Fdd2 PtF4(100) on F-43m AlP(110) was studied in r2SCAN+rVV10, where its work of separation (WoS) equals 3.21 J/m², its minimum interfacial distance equals 1.62 Å and its interface dipole barrier equals 4.32 eV.

rock-salt InTe(111) on rhombohedral PdCoO2(0001) was studied in r2SCAN+rVV10, where its work of separation (WoS) equals 2.74 J/m², its minimum interfacial distance equals 2.52 Å and its contact potential difference (CPD) equals -0.42 eV.